At the r²SCAN+rVV10 level, C8H8N18O8 (#2) shows an elastic modulus c44 of 15.5 GPa, an elastic modulus c55 of 8.5 GPa, an elastic modulus c66 of 16.3 GPa, an elastic modulus c14 of 0.5 GPa, an elastic modulus c15 of 3.1 GPa and an elastic modulus c16 of -18.8 GPa.